[the Bethe-Salpeter equation for an X-ray absorption spectrum (on r²SCAN's bands)] BNSO5F2 (P1): BSE absorption cross-section at the first N K-edge peak = 14.11 Mb